Computed values

Task: estimate the PBEsol+DMFT result for monoclinic Rh₄Co in #12.
Answer: electronic heat capacity coefficient γ 31.880 mJ/(mol K²)

Q: What does PBEsol+DMFT give for tetragonal BaSrCo₄P₈ in #123?
A: The electronic heat capacity coefficient γ is 25.62 mJ/(mol K²).

Task: estimate the PBEsol+DMFT result for tetragonal MoPt₂Al in #123.
Answer: electronic heat capacity coefficient γ 8.080 mJ/(mol K²)

Task: estimate the PBEsol+DMFT result for cubic TiRhCoTl in #216.
Answer: electronic heat capacity coefficient γ 28.736 mJ/(mol K²)

Q: What does PBEsol+DMFT give for cubic Na₂LiNiH₆ in #225?
A: The electronic heat capacity coefficient γ is 6.46 mJ/(mol K²).

Task: estimate the PBEsol+DMFT result for orthorhombic ZrTi₅Ga₂O₂ in #38 (on the lattice of Hf5ZrGa2O2).
Answer: electronic heat capacity coefficient γ 20.85 mJ/(mol K²)

Task: estimate the PBEsol+DMFT result for BaCo2Si in Pmmn.
Answer: electronic heat capacity coefficient γ 57.80 mJ/(mol K²)

Task: estimate the PBEsol+DMFT result for cubic IrCoZnGa in #216.
Answer: electronic heat capacity coefficient γ 4.480 mJ/(mol K²)

Task: estimate the PBEsol+DMFT result for a (100) thin film of WRh₂Cu (about 8 Å thick ({110} on the underlying tetragonal axes)).
Answer: electronic heat capacity coefficient γ 13.832 mJ/(mol K²)

Task: estimate the PBEsol+DMFT result for RuAgPtNiAl4 in Pmmm.
Answer: electronic heat capacity coefficient γ 5.248 mJ/(mol K²)

Task: estimate the PBEsol+DMFT result for tetragonal BaSrCuO₂Se in #139.
Answer: electronic heat capacity coefficient γ 4.920 mJ/(mol K²)

Q: What does PBEsol+DMFT give for the (0001) hexagonal Ba₃MnN₃ surface in #176 (5.4 Å film)?
A: The electronic heat capacity coefficient γ is 29.848 mJ/(mol K²).